DFT results

Compound, Symmetry, Theory, Result
NaF (sodium fluoride), No. 221, PW91, conventional cell volume (2 atoms) 23.17 Å³
Na4TaNb3N8, No. 81, SevenNet-l3i5 (machine-learned potential), cell volume 259.9 Å³; number of formula units Z 1
YSc2Al3N6, No. 156, PBEsol, cell volume 123.0 Å³; number of atoms in the cell 12
Cu4S3I, No. 156, r2SCAN+rVV10, unit cell volume (8 atoms) 150.2 Å³
SrCa2AuN, No. 123, r2SCAN, conventional cell volume (5 atoms) 119.7 Å³
LiCa, Pm-3m, PBE, unit cell volume 62.78 Å³; number of atoms in the cell 2
Pb5HfTi4O15, Cm, r2SCAN+U, conventional cell volume (50 atoms) 660.0 Å³
NaMgSn, No. 194, r2SCAN+rVV10, volume of the conventional unit cell (Z = 2) 147.8 Å³; volume per atom 24.63 Å³